Computed values

otavite (cadmium carbonate) (space group No. 167) / PBEsol / cell volume (hexagonal axes) 344.7 Å³ / number of formula units Z 6
trigonal Hf3C2N (space group No. 164) / PBEsol / cell volume 71.94 Å³ / number of formula units Z 1